First-principles data

When AsS5Br [P1] is calculated with r2SCAN+rVV10, the bulk modulus is 11 GPa.